1. La5MgZn4 (P4/mmm): r2SCAN meta-GGA net magnetization 0.00 Bohr magnetons per atom
2. SrH4O2Br2 (C2/m): HSE06 hybrid DFT calculated direct band gap 6.177 eV
3. wurtzite AlN (P63mc), S on N's site next to a vacancy of Al: HSE06 hybrid DFT (remark: S_N–v_Al can rearrange into a lower defect; shallow levels aren't counted) most positive stable charge state 1 e, minimum stable defect charge q -2 e
4. rhombohedral AgNi2RuO6 (R3, #146): r²SCAN+U second-order elastic constant C11 269 GPa, second-order elastic constant C12 139 GPa, second-order elastic constant C13 124 GPa, second-order elastic constant C33 233 GPa, second-order elastic constant C44 74.8 GPa, second-order elastic constant C14 0.2 GPa